With DFT-r2SCAN, we obtain for trigonal ScZrPt2Zn2 (space group No. 164) a density of states at the Fermi level of 0.51 per eV per atom.
Calculations on Ca2PdPt4Si3 (space group P-4m2) with DFT-r2SCAN yield a density of states at the Fermi level of 0.55 per eV per atom.
With DFT-r2SCAN, we obtain for tetragonal Cr2Rh3 (space group No. 139) a density of states at the Fermi level of 1.01 per eV per atom.
Calculations on trigonal La2Pd3PtAl2 (space group No. 156) with DFT-r2SCAN yield a density of states at the Fermi level of 0.49 per eV per atom.
Calculations on hexagonal Zr3CoNiPdAl3 (space group No. 174) with DFT-r2SCAN yield a density of states at the Fermi level of 0.40 per eV per atom.
Calculations on cubic Cr4Al13Si4 (space group No. 216) with DFT-r2SCAN yield a density of states at the Fermi level of 0.18 per eV per atom.
With DFT-r2SCAN, we obtain for Ba8Rh3RuO16 (space group I4/mmm) a density of states at the Fermi level of 0.28 per eV per atom.
Calculations on Mg3Ga8 (space group C2/m) with DFT-r2SCAN yield a density of states at the Fermi level of 0.33 per eV per atom.
With DFT-r2SCAN, we obtain for HfTi4Ir (space group C2/m) a density of states at the Fermi level of 0.81 per eV per atom.
With DFT-r2SCAN, we obtain for rhombohedral BaCaAu4In2 (space group No. 166) a density of states at the Fermi level of 0.49 per eV per atom.
With DFT-r2SCAN, we obtain for monoclinic Y3Mg2Pd4 (space group No. 12) a density of states at the Fermi level of 0.47 per eV per atom.
With DFT-r2SCAN, we obtain for RhPdGa2 (space group C2/m) a density of states at the Fermi level of 0.34 per eV per atom.
Calculations on cubic MgTaCoIr (space group No. 216) with DFT-r2SCAN yield a density of states at the Fermi level of 0.33 per eV per atom.
With r2SCAN+U, we obtain for triclinic NaNp2F8 (space group No. 2) a density of states at the Fermi level of 0.71 per eV per atom.
With DFT-r2SCAN, we obtain for orthorhombic Hf3SiN (space group No. 63) a density of states at the Fermi level of 0.40 per eV per atom.
With DFT-r2SCAN, we obtain for tetragonal TiNb (space group No. 129) a density of states at the Fermi level of 1.31 per eV per atom.